DFT results

Mo2P3 (P-6m2)
functional: rev-vdW-DF2
unit cell volume: 77.84 Å³
number of formula units Z: 1

ordered Zr0.5Ti2.5N4 (Cmmm)
functional: OFR2
unit cell volume (28 atoms): 298.0 Å³

magnesium thallium hafnium telluride MgTl2HfTe4 (P42/mcm)
functional: PBEsol
unit cell volume: 482.0 Å³
number of atoms in the cell: 16
volume per atom: 30.12 Å³

BiScO3 (bismuth scandate) (R3c)
functional: r²SCAN
unit cell volume (hexagonal axes, Z = 6): 414.3 Å³
volume per atom: 13.81 Å³

titanium nickel phosphide Ti2Ni12P7 (P-6)
functional: r²SCAN
unit cell volume (21 atoms): 239.0 Å³
volume per atom: 11.38 Å³

Sr2SiO4 (strontium orthosilicate) (Fddd)
functional: r²SCAN
unit cell volume (56 atoms): 845.5 Å³

Rb3TaO8 (I-42m)
functional: PBEsol
unit cell volume (Z = 2): 397.2 Å³

ordered Mg0.5Zn0.5O (Pmn21)
functional: PBEsol
unit cell volume: 191.0 Å³
number of atoms in the cell: 16

ClCs6IO2 (P-6m2)
functional: PBE
unit cell volume: 412.7 Å³
number of formula units Z: 1

tetragonal sodium thiophosphate
functional: PBE+D3
unit cell volume (16 atoms): 324.6 Å³

rubidium lanthanum bromide RbLaBr4 (R-3m)
functional: HSEsol
unit cell volume (hexagonal axes): 645.7 Å³
number of atoms in the cell: 18

zinc lead fluoride ZnPbF6 (R-3)
functional: r²SCAN
unit cell volume (hexagonal axes): 274.8 Å³
number of atoms in the cell: 24

ordered Sr0.2Ca0.8Ag (P4/mmm)
functional: HSE06
unit cell volume (10 atoms): 272.6 Å³

As5Bi3O12 (P1)
functional: LDA
unit cell volume: 304.8 Å³
number of atoms in the cell: 20

intermetallic MgTiPt2 (P4/mmm)
functional: r²SCAN
unit cell volume (4 atoms): 61.84 Å³
volume per atom: 15.46 Å³

ordered Ge0.4375Si0.5625 (P1)
functional: r2SCAN+rVV10
unit cell volume (32 atoms): 673.6 Å³

intermetallic WPt2Ni (P4/mmm)
functional: r²SCAN
unit cell volume: 57.10 Å³
number of atoms in the cell: 4

intermetallic Au5AgGa (P4/mmm)
functional: PET-OMAD-S (machine-learned potential)
unit cell volume (7 atoms): 122.2 Å³

intermetallic Mn2Ni2PdCu (P4/mmm)
functional: r²SCAN
unit cell volume (6 atoms): 76.40 Å³

intermetallic TiNi3 (Pmmn)
functional: PBEsol
unit cell volume (8 atoms): 90.54 Å³

Cd2S5TeZn4 (P3)
functional: Stillinger-Weber (force field)
unit cell volume: 274.2 Å³
number of formula units Z: 1

Ge2SbGaTe5 (P3m1)
functional: LDA
unit cell volume: 237.3 Å³
number of atoms in the cell: 9
volume per atom: 26.37 Å³

sodium aluminum boride NaAl2B4 (Immm)
functional: PBEsol
unit cell volume: 139.7 Å³
number of formula units Z: 2

Yb2InTaO6 (R3)
functional: r2SCAN+U
unit cell volume (hexagonal axes, 30 atoms): 388.2 Å³

intermetallic Fe2Pt2Pd5 (C2/m)
functional: r²SCAN
unit cell volume (Z = 2): 261.6 Å³
volume per atom: 14.54 Å³

intermetallic Gd5Ni3 (P63/mcm)
functional: r²SCAN
unit cell volume: 371.4 Å³
number of atoms in the cell: 16

intermetallic InGa5 (I-4m2)
functional: r²SCAN
unit cell volume (24 atoms): 475.7 Å³

C18H24N2O4Pd (P-1)
functional: r2SCAN+rVV10
unit cell volume (Z = 1): 427.8 Å³
volume per atom: 8.730 Å³

TiNiSi2 (Pmn21)
functional: PBE
unit cell volume: 104.9 Å³
number of atoms in the cell: 8

hafnium zirconium vanadium silicide HfZrV2Si2 (I4mm)
functional: PET-MAD-S 1.6 (machine-learned potential)
unit cell volume: 193.1 Å³
number of formula units Z: 2

Al2Se2Te (Immm)
functional: r²SCAN
unit cell volume: 240.1 Å³
number of formula units Z: 2

intermetallic Y3Au4Zn2 (Amm2)
functional: r²SCAN
unit cell volume (Z = 2): 374.6 Å³